BaCuPb (space group P63/mmc, No. 194) was studied in r²SCAN, where its magnetic moment equals 0.00 μB per formula unit.

Ra2ZrO4 (space group I4/mmm, No. 139) was studied in HSE06, where its magnetic moment equals 0.00 μB per formula unit.

Within LAK, PdCo5 (space group P-6m2, No. 187) (remark: another spin order may be lower) is found to have a magnetic moment of 9.46 μB per formula unit.

Co2Ag3Ni3 (space group Amm2) was studied in r²SCAN (remark: another spin order may be lower), where its magnetic moment equals 5.53 μB per formula unit.

RuPt4Ni3 (space group I4/mmm) was studied in r²SCAN+rVV10 (remark: another spin order may be lower), where its magnetic moment equals 4.81 μB per formula unit.

Within WC, La2FeMoCu2Al10 (space group C2, No. 5) (remark: doubtful; another spin order may be lower) is found to have a magnetic moment of 0.94 μB per formula unit.

NaV4O8 (space group Cm) was studied in r²SCAN, where its magnetic moment equals 5.00 μB per formula unit.

Within r²SCAN, Rh2Th2O7 (space group Fd-3m, No. 227) is found to have a magnetic moment of 0.00 μB per formula unit.

Within r²SCAN, TbAgSn (space group P63mc, No. 186) (remark: 4f moments left out) is found to have a magnetic moment of 0.00 μB per formula unit.

TaVSe8 (space group P422) was studied in PBE, where its magnetic moment equals 0.46 μB per formula unit.

Within r²SCAN, Ti2TaVN6 (space group P-4m2, No. 115) is found to have a magnetic moment of 0.00 μB per formula unit.

Within TASK, Rb2CoF6 (space group Fm-3m, No. 225) is found to have a magnetic moment of 5.00 μB per formula unit.

YPt3O6 (space group Cmmm, No. 65) was studied in r²SCAN, where its magnetic moment equals 0.3 μB per formula unit.

Within r²SCAN, Ag16PtTa15O48 (space group R-3, No. 148) is found to have a magnetic moment of 0.89 μB per formula unit.

Zr3Pb (space group Pm-3m, No. 221) was studied in r²SCAN, where its magnetic moment equals 0.00 μB per formula unit.

CuIn11W12O48 (space group C2/m, No. 12) was studied in r²SCAN+U (remark: the magnetic order is undecided), where its magnetic moment equals 10.00 μB per formula unit.

Within r²SCAN, TaNiGa (space group P63/mmc) is found to have a magnetic moment of 0.00 μB per formula unit.

Within r²SCAN+rVV10, BeGeAs2 (space group I-42d, No. 122) is found to have a magnetic moment of 0.00 μB per formula unit.

Within r²SCAN+rVV10, AgCuInGaSe4 (space group I-4) is found to have a magnetic moment of 0.00 μB per formula unit.

Within PBEsol, MnIr2Zn (space group P4/mmm, No. 123) (remark: not the ground state; doubtful) is found to have a magnetic moment of 0.73 μB per formula unit.

ThTe5 (space group Cmcm, No. 63) was studied in r²SCAN+D4, where its magnetic moment equals 0.00 μB per formula unit.

Within r²SCAN, BiCuBr4 (space group P-1, No. 2) is found to have a magnetic moment of 0.00 μB per formula unit.

Within r²SCAN, V6GeAs (space group Pm-3, No. 200) is found to have a magnetic moment of 0.00 μB per formula unit.

Within r²SCAN, T′-phase neodymium cuprate (remark: other calculations of this phase find no net moment) is found to have a magnetic moment of 5.78 μB per formula unit.

MnCdAl2 (space group I4/mmm, No. 139) was studied in MS-B86bl, where its magnetic moment equals 0.00 μB per formula unit.

Within PBEsol, FeNiSe4 (space group P21/c) is found to have a magnetic moment of 0.05 μB per formula unit.

Within r²SCAN+rVV10, TaPb7S2 (space group P-3m1, No. 164) is found to have a magnetic moment of 0.00 μB per formula unit.

Within r²SCAN, GaNb7O12 (space group P-1, No. 2) is found to have a magnetic moment of 0.00 μB per formula unit.

Within HSE06+D3, L12 YPd3 is found to have a magnetic moment of 0.00 μB per formula unit.

Within HSE06, Nb2VSe4Te2 (space group P3m1, No. 156) is found to have a magnetic moment of 2.92 μB per formula unit.

omeiite (OsAs2) (space group Pnnm, No. 58) was studied in r²SCAN, where its magnetic moment equals 0.00 μB per formula unit.

Within r²SCAN, TlCa2AsTe4 (space group Cm, No. 8) is found to have a magnetic moment of 0.00 μB per formula unit.